Calculated properties

Calculations on triclinic Os2Sm3O10 (P-1, triclinic) with r²SCAN yield a plasma energy of 0.56 eV, a r.m.s. Fermi speed of 0.88 ×10⁵ m/s, a ρλ of 144 ×10⁻¹⁶ Ω m², an ωp,min of 0.41 eV, a largest principal plasma frequency of 0.73 eV and an electrical resistivity times electron mean free path (ρ·λ) for transport along the best axis of 90.0 ×10⁻¹⁶ Ω m².
With r²SCAN, we obtain for orthorhombic Pt3Ni2Fe (Cmmm, orthorhombic) a plasma energy of 5.68 eV, a r.m.s. Fermi speed of 4.80 ×10⁵ m/s, a ρλ of 9.82 ×10⁻¹⁶ Ω m², an ωp,min of 5.22 eV, a largest principal plasma frequency of 5.97 eV and an electrical resistivity times electron mean free path (ρ·λ) for transport along the best axis of 8.68 ×10⁻¹⁶ Ω m².
Calculations on tetragonal NiMgGe2 (P4/nmm, tetragonal) with r²SCAN yield a plasma energy of 5.86 eV, a r.m.s. Fermi speed of 8.29 ×10⁵ m/s, a ρλ of 12.2 ×10⁻¹⁶ Ω m², an ωp,min of 2.83 eV, a largest principal plasma frequency of 6.89 eV and an electrical resistivity times electron mean free path (ρ·λ) for transport along the best axis of 8.91 ×10⁻¹⁶ Ω m².
Calculations on tetragonal Al2Au2Dy (P4/nmm, tetragonal) with r²SCAN yield a plasma energy of 5.53 eV, a r.m.s. Fermi speed of 7.48 ×10⁵ m/s, a ρλ of 12.6 ×10⁻¹⁶ Ω m², an ωp,min of 4.53 eV, a largest principal plasma frequency of 5.96 eV and an electrical resistivity times electron mean free path (ρ·λ) for transport along the best axis of 10.9 ×10⁻¹⁶ Ω m².
With r²SCAN, we obtain for tetragonal Pd15Hf4Mg (P4/mmm, tetragonal) a plasma energy of 3.35 eV, a r.m.s. Fermi speed of 5.99 ×10⁵ m/s, a ρλ of 28.6 ×10⁻¹⁶ Ω m², an ωp,min of 2.91 eV, a largest principal plasma frequency of 3.55 eV and an electrical resistivity times electron mean free path (ρ·λ) for transport along the best axis of 23.9 ×10⁻¹⁶ Ω m².
Calculations on Sc4Zr2C3S3 (C2/c) with r²SCAN yield a plasma energy of 3.44 eV, a r.m.s. Fermi speed of 4.93 ×10⁵ m/s, a ρλ of 21.1 ×10⁻¹⁶ Ω m², an ωp,min of 0.70 eV, a largest principal plasma frequency of 4.22 eV and an electrical resistivity times electron mean free path (ρ·λ) for transport along the best axis of 14.2 ×10⁻¹⁶ Ω m².
With r²SCAN+rVV10, we obtain for rhombohedral Sn2AuTe (R-3m, rhombohedral) a plasma energy of 7.56 eV, a r.m.s. Fermi speed of 11.9 ×10⁵ m/s, a ρλ of 10.6 ×10⁻¹⁶ Ω m², an ωp,min of 7.32 eV, a largest principal plasma frequency of 8.02 eV and an electrical resistivity times electron mean free path (ρ·λ) for transport along the best axis of 9.52 ×10⁻¹⁶ Ω m².
With r²SCAN, we obtain for La2Zn3Ge (Fmmm) a plasma energy of 2.32 eV, a r.m.s. Fermi speed of 2.91 ×10⁵ m/s, a ρλ of 29.2 ×10⁻¹⁶ Ω m², an ωp,min of 1.91 eV, a largest principal plasma frequency of 2.55 eV and an electrical resistivity times electron mean free path (ρ·λ) for transport along the best axis of 24.4 ×10⁻¹⁶ Ω m².
Calculations on tetragonal Au4Zr (I4/m, tetragonal) with r²SCAN yield a plasma energy of 3.72 eV, a r.m.s. Fermi speed of 5.70 ×10⁵ m/s, a ρλ of 22.2 ×10⁻¹⁶ Ω m², an ωp,min of 3.26 eV, a largest principal plasma frequency of 4.49 eV and an electrical resistivity times electron mean free path (ρ·λ) for transport along the best axis of 15.5 ×10⁻¹⁶ Ω m².
Calculations on BaCo2Ga3Al6 (P6/mmm) with r²SCAN yield a plasma energy of 3.38 eV, a r.m.s. Fermi speed of 7.40 ×10⁵ m/s, a ρλ of 32.8 ×10⁻¹⁶ Ω m², an ωp,min of 2.84 eV, a largest principal plasma frequency of 4.27 eV and an electrical resistivity times electron mean free path (ρ·λ) for transport along the best axis of 22.0 ×10⁻¹⁶ Ω m².
With r²SCAN, we obtain for tetragonal Pt3IrSr2Sb4 (P-4m2, tetragonal) a plasma energy of 4.04 eV, a r.m.s. Fermi speed of 5.16 ×10⁵ m/s, a ρλ of 16.9 ×10⁻¹⁶ Ω m², an ωp,min of 2.49 eV, a largest principal plasma frequency of 4.62 eV and an electrical resistivity times electron mean free path (ρ·λ) for transport along the best axis of 12.5 ×10⁻¹⁶ Ω m².
Calculations on cubic Ni21Yb2B6 (Fm-3m, cubic) with r²SCAN yield a plasma energy of 2.46 eV, a r.m.s. Fermi speed of 1.61 ×10⁵ m/s, a ρλ of 20.3 ×10⁻¹⁶ Ω m² and a spin polarization of the current of 60 %.
Calculations on Ca2MgAg3 (P-3m1) with r²SCAN yield a plasma energy of 4.75 eV, a r.m.s. Fermi speed of 6.23 ×10⁵ m/s, a ρλ of 14.9 ×10⁻¹⁶ Ω m², an ωp,min of 4.64 eV, a largest principal plasma frequency of 4.80 eV and an electrical resistivity times electron mean free path (ρ·λ) for transport along the best axis of 14.3 ×10⁻¹⁶ Ω m².
With r²SCAN+rVV10, we obtain for monoclinic Bi3Au2Ba2 (C2/m, monoclinic) a plasma energy of 3.08 eV, a r.m.s. Fermi speed of 5.98 ×10⁵ m/s, a ρλ of 33.1 ×10⁻¹⁶ Ω m², an ωp,min of 2.34 eV, a largest principal plasma frequency of 3.69 eV and an electrical resistivity times electron mean free path (ρ·λ) for transport along the best axis of 24.3 ×10⁻¹⁶ Ω m².
Calculations on Hf3ZrCN3 (Pm-3m) with r²SCAN yield a plasma energy of 7.49 eV, a r.m.s. Fermi speed of 9.84 ×10⁵ m/s and a ρλ of 8.85 ×10⁻¹⁶ Ω m².
With r²SCAN, we obtain for orthorhombic InAuZrMg (Pmmm, orthorhombic) a plasma energy of 4.55 eV, a r.m.s. Fermi speed of 5.53 ×10⁵ m/s, a ρλ of 14.1 ×10⁻¹⁶ Ω m², an ωp,min of 4.19 eV, a largest principal plasma frequency of 5.19 eV and an electrical resistivity times electron mean free path (ρ·λ) for transport along the best axis of 10.7 ×10⁻¹⁶ Ω m².
Calculations on monoclinic Al11RhLa (C2/m, monoclinic) with r²SCAN yield a plasma energy of 5.40 eV, a r.m.s. Fermi speed of 7.15 ×10⁵ m/s, a ρλ of 13.1 ×10⁻¹⁶ Ω m², an ωp,min of 4.25 eV, a largest principal plasma frequency of 6.38 eV and an electrical resistivity times electron mean free path (ρ·λ) for transport along the best axis of 9.81 ×10⁻¹⁶ Ω m².
With r²SCAN, we obtain for ScTiCu4ZnGa (P4/mmm) a plasma energy of 4.20 eV, a r.m.s. Fermi speed of 4.84 ×10⁵ m/s, a ρλ of 14.6 ×10⁻¹⁶ Ω m², an ωp,min of 4.16 eV, a largest principal plasma frequency of 4.21 eV and an electrical resistivity times electron mean free path (ρ·λ) for transport along the best axis of 14.4 ×10⁻¹⁶ Ω m².
Calculations on orthorhombic IrRh5V2 (Amm2, orthorhombic) with r²SCAN yield a plasma energy of 4.86 eV, a r.m.s. Fermi speed of 4.82 ×10⁵ m/s, a ρλ of 10.4 ×10⁻¹⁶ Ω m², an ωp,min of 4.84 eV, a largest principal plasma frequency of 4.88 eV and an electrical resistivity times electron mean free path (ρ·λ) for transport along the best axis of 9.87 ×10⁻¹⁶ Ω m².
With r²SCAN, we obtain for orthorhombic AuPd3Y4 (Pmm2, orthorhombic) a plasma energy of 4.14 eV, a r.m.s. Fermi speed of 4.86 ×10⁵ m/s, a ρλ of 15.2 ×10⁻¹⁶ Ω m², an ωp,min of 3.09 eV, a largest principal plasma frequency of 4.92 eV and an electrical resistivity times electron mean free path (ρ·λ) for transport along the best axis of 11.1 ×10⁻¹⁶ Ω m².
Calculations on Y4BBr6 (C2/c) with r²SCAN+rVV10 yield a plasma energy of 1.26 eV, a r.m.s. Fermi speed of 2.41 ×10⁵ m/s, a ρλ of 79.9 ×10⁻¹⁶ Ω m², an ωp,min of 0.57 eV, a largest principal plasma frequency of 1.92 eV and an electrical resistivity times electron mean free path (ρ·λ) for transport along the best axis of 37.1 ×10⁻¹⁶ Ω m².
Calculations on monoclinic Ba6P2NS (P21/c, monoclinic) with r²SCAN+rVV10 yield a plasma energy of 0.85 eV, a r.m.s. Fermi speed of 1.92 ×10⁵ m/s, a ρλ of 138 ×10⁻¹⁶ Ω m², an ωp,min of 0.77 eV, a largest principal plasma frequency of 0.99 eV and an electrical resistivity times electron mean free path (ρ·λ) for transport along the best axis of 107 ×10⁻¹⁶ Ω m².
With r²SCAN+rVV10, we obtain for rhombohedral Zr4InTe8 (R-3m, rhombohedral) a plasma energy of 2.01 eV, a r.m.s. Fermi speed of 3.74 ×10⁵ m/s, a ρλ of 47.9 ×10⁻¹⁶ Ω m², an ωp,min of 0.84 eV, a largest principal plasma frequency of 2.39 eV and an electrical resistivity times electron mean free path (ρ·λ) for transport along the best axis of 34.4 ×10⁻¹⁶ Ω m².
With r²SCAN, we obtain for orthorhombic Au10SrBa (Pmmm, orthorhombic) a plasma energy of 5.37 eV, a r.m.s. Fermi speed of 8.06 ×10⁵ m/s, a ρλ of 14.9 ×10⁻¹⁶ Ω m², an ωp,min of 4.29 eV, a largest principal plasma frequency of 6.99 eV and an electrical resistivity times electron mean free path (ρ·λ) for transport along the best axis of 9.84 ×10⁻¹⁶ Ω m².